| formula | method | remark | result |
|---|---|---|---|
| glassy O60Al25Y15 | r2SCAN+rVV10 | a learned potential made the glass; this method failed its lab check; its conductivities tend to be low | harmonic (Allen-Feldman) thermal conductivity at 600 K 1.20 W/m-K |
| glassy In2O3–Al2O3–SnO2–Ga2O3 (32.5 mol% In2O3, 24.8 mol% Al2O3, 29.1 mol% SnO2, 13.7 mol% Ga2O3) | r2SCAN+rVV10 | a learned potential made the glass; this method failed its lab check; its conductivities tend to be low | harmonic (Allen-Feldman) thermal conductivity at 100 K 0.416 W/m-K; harmonic (Allen-Feldman) thermal conductivity at 150 K 0.569 W/m-K; harmonic (Allen-Feldman) thermal conductivity at 200 K 0.680 W/m-K; harmonic (Allen-Feldman) thermal conductivity at 250 K 0.760 W/m-K; harmonic (Allen-Feldman) thermal conductivity at 400 K 0.888 W/m-K; harmonic (Allen-Feldman) thermal conductivity at 500 K 0.928 W/m-K |
| glassy Ge47Te40In13 | r2SCAN+rVV10 | a learned potential made the glass; this method failed its lab check; its conductivities tend to be low | harmonic (Allen-Feldman) thermal conductivity at 600 K 0.174 W/m-K |
| amorphous Ti57Si29Ta14 oxide | r2SCAN+rVV10 | a learned potential made the glass; this method failed its lab check; its conductivities tend to be low | harmonic (Allen-Feldman) thermal conductivity at 600 K 1.08 W/m-K |
| glassy SiO2-Al2O3-B2O3 (molar ratio 91.3:5.4:3.3) | r2SCAN+rVV10 | a learned potential made the glass; this method failed its lab check; its conductivities tend to be low | harmonic (Allen-Feldman) thermal conductivity at 600 K 1.15 W/m-K |
| glassy In2O3–WO3–ZnO (55 mol% In2O3, 24.8 mol% WO3, 20.2 mol% ZnO) | r2SCAN+rVV10 | a learned potential made the glass; this method failed its lab check; its conductivities tend to be low | harmonic (Allen-Feldman) thermal conductivity at 100 K 0.416 W/m-K; harmonic (Allen-Feldman) thermal conductivity at 150 K 0.537 W/m-K; harmonic (Allen-Feldman) thermal conductivity at 200 K 0.620 W/m-K; harmonic (Allen-Feldman) thermal conductivity at 250 K 0.677 W/m-K; harmonic (Allen-Feldman) thermal conductivity at 400 K 0.764 W/m-K; harmonic (Allen-Feldman) thermal conductivity at 500 K 0.791 W/m-K |
| glassy As45Se40In15 | r2SCAN+rVV10 | a learned potential made the glass; this method failed its lab check; its conductivities tend to be low | harmonic (Allen-Feldman) thermal conductivity at 100 K 0.147 W/m-K; harmonic (Allen-Feldman) thermal conductivity at 150 K 0.157 W/m-K; harmonic (Allen-Feldman) thermal conductivity at 200 K 0.161 W/m-K; harmonic (Allen-Feldman) thermal conductivity at 250 K 0.163 W/m-K; harmonic (Allen-Feldman) thermal conductivity at 400 K 0.165 W/m-K; harmonic (Allen-Feldman) thermal conductivity at 500 K 0.166 W/m-K |
| amorphous Sn76Mg18Ga6 oxide | r2SCAN+rVV10 | a learned potential made the glass; this method failed its lab check; its conductivities tend to be low | harmonic (Allen-Feldman) thermal conductivity at 100 K 0.430 W/m-K; harmonic (Allen-Feldman) thermal conductivity at 150 K 0.587 W/m-K; harmonic (Allen-Feldman) thermal conductivity at 200 K 0.698 W/m-K; harmonic (Allen-Feldman) thermal conductivity at 250 K 0.776 W/m-K; harmonic (Allen-Feldman) thermal conductivity at 400 K 0.899 W/m-K; harmonic (Allen-Feldman) thermal conductivity at 500 K 0.937 W/m-K |